First-principles data

crystal	space group	system	observed	functional	remark	result
C20H19F	P-1, No. 2	-	-	HSE	-	calculated least direct gap 3.88 eV; calculated band gap with spin-orbit coupling 3.87 eV
Mo3Co3Ni2	Pmm2	-	-	GGA-PBEsol	-	calculated band gap 0.0 eV
Mg2VO4	I41/amd, No. 141	-	Mg2VO4 (spinel, Fd-3m): density 3.66 g/cm³ (X-ray density)	r2SCAN+U	-	energy above hull 43 meV/atom; density 3.76 g/cm³
LaAu12Al6	R-3m, No. 166	-	-	r²SCAN	-	field gradient Vzz (La) -14.2 ×10²¹ V/m²; field gradient's asymmetry (La) 0.00; quadrupole coupling size (La) 70.7 MHz; highest NQR line (La) 15.1 MHz; field gradient Vzz (Al) 0.91 ×10²¹ V/m²; field gradient's asymmetry (Al) 1
AgNbTe2	Cm, No. 8	-	-	r2SCAN+rVV10	-	energy of formation -0.3 eV per atom
Y2AuS	Cmcm	-	-	r²SCAN	-	mean Bader charge (Y) 1.76 e; mean Bader charge (Au) -1.83 e; mean Bader charge (S) -1.69 e
CeYBr5	P21/m, No. 11	-	-	r2SCAN+rVV10	-	electron mass (along b) 4.1 m_e
Sc2NbVO8	Amm2, No. 38	-	-	HSE	-	density 3.653 g/cm³; mean distance to the nearest neighbour 1.809 Å; lattice constant a 6.545 Å; lattice constant b 5.818 Å; lattice constant c 8.638 Å; mean distance from V to its 4 nearest neighbours 1.715 Å
Pm-3m AuZn(110) on F-43m GaSb(110)	-	-	-	r2SCAN+rVV10	this method failed a lab check: work of separation	work of separation 1.08 J/m²
Cu3Sn(PO4)4	Pm, No. 6	(010) surface, 2 O termination above Cu2P2O4, from the bulk band edges	-	r²SCAN	-	surface ionization energy 8.2 eV
Cu2MgSiS4	Pmn21	N on S's site, site 2a at 0 0.7 0.34	-	r2SCAN with HSE06 band edges	further charges may be stable	unpaired electrons (charge 0) 1; unpaired electrons (charge -1) 0.00
MnCoNiGa	F-43m	-	-	r²SCAN	-	site moments (Mn) 3.38 μB; site moments (Co) 1.32 μB; site moments (Ni) 0.57 μB; site moments (Ga) -0.07 μB
Al2WO6	P42/mnm	-	-	r²SCAN	-	calculated band gap 2.0 eV
InGaZnO4	P2/m, No. 10	N–W complex (N_O–W_In), alloy with ordered site occupancy	-	HSE	shallow levels aren't counted	lowest stable charge 1 e
YIrGa4	Cmcm, No. 63	-	-	r²SCAN	-	interband ε2 (3 eV) 17; interband ε2 (5 eV) 7.6
SrBi2Al2O7	R32, No. 155	at 300 kelvin	-	r²SCAN	-	median speed (heat carriers) 1.8 km/s
WRhPt3Ni	Cmcm, No. 63	(110) surface, 8.1 Å slab	-	GGA-PBEsol	-	density of states within about 0.2 eV of the Fermi level 1.257 states/eV per atom; spin polarisation near the Fermi level -14.78 %; largest spin moment on one atom 0.515 μB
LaNi2SnAs	P4/nmm, No. 129	-	-	r²SCAN	-	interband ε2 (0.5 eV) 41; interband ε2 (0.75 eV) 38; interband ε2 (1 eV) 32; interband ε2 (1.25 eV) 22; interband ε2 (1.5 eV) 18; interband ε2 (2 eV) 15
CsRbPdSe2	Imm2	(010) surface, 19.0 Å film	-	HSE	-	mean distance to the nearest neighbour 2.883 Å; distance between the film's outermost nuclei 18.42 Å; shortest distance between two atoms 2.494 Å
V2RhC	P63/mmc, No. 194	-	-	r²SCAN	-	resistivity times mean free path along worst axis 10.9 ×10⁻¹⁶ Ω m²
La3Y4	I4/mmm	-	-	r²SCAN	-	electrons outside the atoms per formula unit 0.35
C9H15BN8	P-1	-	-	r2SCAN+rVV10	-	electron mass (at 7° from [10−1]) 4.7 m_e; electron mass (at 24° from [101]) 7.2 m_e; electron mass (at 16° from the normal to the ac plane) 16 m_e
TiV7	R-3m, No. 166	neutral vacancy on the vanadium sublattice (next to 1 Ti and 7 V), 32-atom supercell, Ti-rich conditions	-	SOGGA	doubtful: it includes the strain energy of another functional's geometry	defect formation energy 2.4 eV
Ba2NbO4	I4/mmm	(001) surface, ending in O over Ba	-	r²SCAN	-	tensile surface stress averaged over directions 0.7 N/m